revPBE+D3 predicts that cubic perovskite NbKO3 has a volume of the conventional unit cell of 64.30 Å³ and a number of formula units Z of 1.

PBEsol gives GaP a unit cell volume (8 atoms) of 160.9 Å³.